Simulation summary

Compound & Symmetry & Theory & Result \\
\hline
orthorhombic praseodymium orthoborate & - & r2SCAN meta-GGA & conduction-band Fröhlich electron–phonon coupling constant 4.60; conduction-band polaron binding energy 283 meV; hole Fröhlich parameter αh 4.26; E_bind of the hole polaron 254 meV; average longitudinal optical (LO) phonon energy 57 meV \\
gallium monosulfide (GaS) & #160 & r2SCAN+rVV10 and r2SCAN & conduction-band Fröhlich electron–phonon coupling constant 0.574; conduction-band polaron binding energy 25 meV; electron polaron effective mass 0.52 m_e; hole Fröhlich parameter αh 0.746; E_bind of the hole polaron 33 meV; hole effective mass including the polaron correction 0.63 m_e \\
BaDyCuTe3 & Cmcm & r2SCAN+rVV10 and r2SCAN & conduction-band Fröhlich electron–phonon coupling constant 1.25; conduction-band polaron binding energy 21 meV; electron polaron effective mass 0.62 m_e; hole Fröhlich parameter αh 1.10; E_bind of the hole polaron 19 meV; hole effective mass including the polaron correction 0.45 m_e \\
La2ZnNiO6 & C2/m & r2SCAN+U & conduction-band Fröhlich electron–phonon coupling constant 1.40; conduction-band polaron binding energy 70 meV; electron polaron effective mass 1.2 m_e; hole Fröhlich parameter αh 1.69; E_bind of the hole polaron 85 meV; average longitudinal optical (LO) phonon energy 49 meV \\
SrLaAuSeS2 & Cmcm & r2SCAN+rVV10 and r2SCAN & conduction-band Fröhlich electron–phonon coupling constant 1.23; conduction-band polaron binding energy 30 meV; electron polaron effective mass 0.34 m_e; hole Fröhlich parameter αh 2.33; E_bind of the hole polaron 58 meV \\
GeOSSr & #57 & r2SCAN meta-GGA & conduction-band Fröhlich electron–phonon coupling constant 1.79; conduction-band polaron binding energy 82 meV; electron polaron effective mass 1.0 m_e; hole Fröhlich parameter αh 3.00; E_bind of the hole polaron 143 meV; hole effective mass including the polaron correction 3.9 m_e \\
scandium triiodide (ScI₃) & #148 & r2SCAN+rVV10 and r2SCAN & conduction-band Fröhlich electron–phonon coupling constant 2.93; conduction-band polaron binding energy 82 meV; electron polaron effective mass 5.4 m_e; hole Fröhlich parameter αh 2.01; E_bind of the hole polaron 56 meV \\
Y6SeO12 & R-3 & r2SCAN meta-GGA & conduction-band Fröhlich electron–phonon coupling constant 2.71; conduction-band polaron binding energy 195 meV; electron polaron effective mass 1.8 m_e; hole Fröhlich parameter αh 5.21; E_bind of the hole polaron 392 meV; average longitudinal optical (LO) phonon energy 69 meV \\
BaIn₂S₂Te₂ & #66 & r2SCAN+rVV10 and r2SCAN & conduction-band Fröhlich electron–phonon coupling constant 1.26; conduction-band polaron binding energy 28 meV; electron polaron effective mass 0.53 m_e; hole Fröhlich parameter αh 2.08; E_bind of the hole polaron 47 meV; average longitudinal optical (LO) phonon energy 22 meV \\
O₉Sc₄Sr₃ & #146 & r2SCAN meta-GGA & conduction-band Fröhlich electron–phonon coupling constant 3.32; conduction-band polaron binding energy 192 meV; electron polaron effective mass 1.8 m_e; average longitudinal optical (LO) phonon energy 55 meV \\